r2SCAN+rVV10 predicts that Y3N2 (R-3m) has an exfoliation energy of 145.7 meV/Å² and an exfoliation energy without the dispersion term of 129.10 meV/Å². r2SCAN+rVV10 gives C9H10EuNO12 (P-1, #2) a hole mass (at 8° from c) of 14 m_e and a hole mass (at 17° from [1−10]) of 25 m_e. r2SCAN meta-GGA predicts that AlZnZr (Imma, #74) has an elastic constant (C11) of 231 GPa, an elastic constant (C12) of 68.2 GPa, an elastic constant (C13) of 67.5 GPa, an elastic constant (C22) of 232 GPa, an elastic constant (C23) of 41.9 GPa and an elastic constant (C33) of 242 GPa. HSE06 hybrid DFT gives CuAl2-type NiTa2 (biaxial ε∥ = +3%, (001) plane) a lowest optical phonon at the zone centre (negative if imaginary) of 49.65 cm⁻¹. HSE06 hybrid DFT gives MoW2Si (P4_2/mmc, #131) a theoretical band gap of 0.00 eV. r2SCAN meta-GGA predicts that Rh4Bi4Se3S (R3) (+1.6% uniaxial strain along [11-20]) has an energy relative to the unstrained cell of 2.462 meV/atom and a uniaxial stress, positive in tension of 2.339 GPa. RPA, on RPBE's structures predicts that the (100) surface plane of NaCl-type lanthanum antimonide has an adsorption energy of OH in the RPA of -0.08 eV. MACE-MPA-0 (machine-learned potential) gives the (100) surface plane of Ni2PtRh (I-4m2, #119) (3.6-Å-thick slab) a surface energy of 1.95 J/m2. r2SCAN meta-GGA gives CuPt2Pd3 (P4/mmm, #123) a theoretical band gap of 0.00 eV. r2SCAN meta-GGA gives Ge on Al's site next to Ge on Al's site in wurtzite AlN (P63mc) a binding energy (positive if they attract) (Ge_Al(+1) + Ge_Al(+1) → Ge_Al–Ge_Al(+2)) of -0.57 eV and a binding energy (positive if they attract) (Ge_Al(-1) + Ge_Al(+1) → Ge_Al–Ge_Al(0)) of 0.70 eV. r2SCAN meta-GGA gives Sn2Ru2Y2C (C2/m, #12) an energy of formation of -0.57 eV/atom. r2SCAN+rVV10 gives SnH5C2PO3 (Cc, #9) an elastic constant (C44) of 11.7 GPa, an elastic constant (C55) of 24.0 GPa, an elastic constant (C66) of 5.6 GPa, an elastic constant (C15) of 5.4 GPa, an elastic constant (C25) of 5.0 GPa and an elastic constant (C35) of 7.2 GPa. r2SCAN meta-GGA predicts that the a-HfO2–GaY interface (remark: a learned potential made the glass) has a work function of the parted electrode of 2.921 eV and a unrelaxed work of separation of 3.147 J/m². r2SCAN meta-GGA predicts that Li2TaVS4 (P-6m2) has a states at Fermi level with spin-orbit coupling of 0.08 per eV per atom and a cohesive energy with spin-orbit coupling of 4.77 eV/atom. r2SCAN+rVV10 gives Ni2KTe3 (P-3m1, #164) a nearest neighbours (Ni–Te) of 2.49 Å and a nearest neighbours (K–Ni) of 3.23 Å. r2SCANh gives LaAuO2 (R-3m) (remark: without LO-TO splitting) a top optical phonon of 646 cm-1.